DFT results

compound; space group; method; result; lab value
hcp Sc; P63/mmc; GGA-PBEsol; "directionally averaged linear coefficient of thermal expansion (CTE) at 300 K 8.905 ×10⁻⁶ K⁻¹; Grüneisen parameter at 300 K 0.876; constant-pressure heat capacity at 300 K 25.10 J/(mol K); standard entropy at 298.15 K 34.00 J/(mol K)"; linear thermal expansion coefficient 10 10⁻⁶/K, Grüneisen parameter 1.17, heat capacity 25.1 J/(mol K) (hcp), standard entropy 8.28 cal/(mol K) (α, 298 K)
Sn2Au4AgBa; R-3m; r2SCAN meta-GGA; "ΔE_hull 86 meV atom⁻¹; cohesive energy 3.48 eV/atom; DOS at the Fermi level 0.24 per eV per atom; unrenormalized Sommerfeld coefficient γ0 4.56 mJ/(mol K²); theoretical density 11.14 g/cm^3; formation enthalpy with spin-orbit coupling -0.332 eV/atom"; -
Hf2(CN2)N2; P-3m1; r2SCAN, harmonic; "edge wavenumber ratio ν_high/ν_low for the first gap in the r2SCAN lattice vibration spectrum (1 in the absence of a gap) 1.33; zero-point energy (r2SCAN) 91.9 meV atom⁻¹; harmonic vibrational entropy at 298 K from r2SCAN 130.9 J/(mol K)"; -
AlSr2BaO4F; I4/mcm; r2SCAN meta-GGA; "heat capacity Cv at 50 K 36.9 J/(mol K); heat capacity Cv at 100 K 96.3 J/(mol K); heat capacity Cv at 200 K 157.5 J/(mol K); heat capacity Cv at 298 K 184.5 J/(mol K); heat capacity Cv at 600 K 212.4 J/(mol K); heat capacity Cv at 1000 K 219.6 J/(mol K)"; -
AgNiMg2; P4/mmm; PBEsol+DMFT; Sommerfeld parameter γ 4.948 mJ/(mol K²); -
GaMn12Y2Ge11; P6mm; r2SCAN meta-GGA; "ΔE_hull 52 meV atom⁻¹; cohesive energy 3.83 eV/atom; DOS at the Fermi level 0.33 per eV per atom; unrenormalized Sommerfeld coefficient γ0 20.3 mJ/(mol K²); theoretical density 7.42 g/cm^3"; -
AuPd4B; C2/m; r2SCAN, harmonic, at constant volume; constant-volume heat capacity at 298 K (r2SCAN, harmonic approximation) 135.6 J/(mol K); -
MoPt; Pmma; PBEsol+DMFT; Sommerfeld parameter γ 4.228 mJ/(mol K²); -
PuCu2; Imma; r2SCAN meta-GGA; "ΔE_hull 6 meV atom⁻¹; cohesive energy 3.77 eV/atom; DOS at the Fermi level 0.72 per eV per atom; unrenormalized Sommerfeld coefficient γ0 5.10 mJ/(mol K²); theoretical density 11.56 g/cm^3; formation enthalpy with spin-orbit coupling -0.097 eV/atom"; -
Al2Ag3Mg3; Immm; r2SCAN meta-GGA; "ΔE_hull 65 meV atom⁻¹; cohesive energy 2.72 eV/atom; DOS at the Fermi level 0.27 per eV per atom; unrenormalized Sommerfeld coefficient γ0 5.20 mJ/(mol K²); theoretical density 5.28 g/cm^3"; -
Pb2Mg4Cs; R-3m; r2SCAN meta-GGA; "ΔE_hull 19 meV atom⁻¹; cohesive energy 2.07 eV/atom; DOS at the Fermi level 0.30 per eV per atom; unrenormalized Sommerfeld coefficient γ0 4.97 mJ/(mol K²); theoretical density 4.79 g/cm^3; formation enthalpy with spin-orbit coupling -0.199 eV/atom"; -
CoCN2; P63/mmc; r2SCAN meta-GGA; "heat capacity Cv at 50 K 7.6 J/(mol K); heat capacity Cv at 100 K 27.6 J/(mol K); heat capacity Cv at 200 K 54.0 J/(mol K); heat capacity Cv at 298 K 66.8 J/(mol K); heat capacity Cv at 600 K 83.6 J/(mol K); heat capacity Cv at 1000 K 91.6 J/(mol K)"; -
IrRhCrV; Pmmm; r2SCAN meta-GGA; "ΔE_hull 39 meV atom⁻¹; cohesive energy 5.53 eV/atom; DOS at the Fermi level 0.64 per eV per atom; unrenormalized Sommerfeld coefficient γ0 6.04 mJ/(mol K²); theoretical density 12.21 g/cm^3; formation enthalpy with spin-orbit coupling -0.346 eV/atom"; -
Al4RhCaSi2; P4/mmm; r2SCAN meta-GGA; "ΔE_hull 0.0 meV atom⁻¹; cohesive energy 4.47 eV/atom; DOS at the Fermi level 0.16 per eV per atom; unrenormalized Sommerfeld coefficient γ0 3.12 mJ/(mol K²); theoretical density 3.59 g/cm^3"; -
PdNiMg2; Fm-3m; r2SCAN meta-GGA; "ΔE_hull 56 meV atom⁻¹; cohesive energy 3.43 eV/atom; DOS at the Fermi level 0.44 per eV per atom; unrenormalized Sommerfeld coefficient γ0 4.16 mJ/(mol K²); theoretical density 6.01 g/cm^3"; -
Au2Zn3; P-3m1; r2SCAN meta-GGA; "ΔE_hull 0.0 meV atom⁻¹; cohesive energy 2.46 eV/atom; DOS at the Fermi level 0.29 per eV per atom; unrenormalized Sommerfeld coefficient γ0 3.45 mJ/(mol K²); theoretical density 11.41 g/cm^3; formation enthalpy with spin-orbit coupling -0.227 eV/atom"; -